Computed values

Ti3ZnN (space group Cmcm, #63), compare: mixture; GGA-PBEsol; volume in PBEsol 13.23 Å³ per atom; formation energy in PBEsol -0.993 eV per atom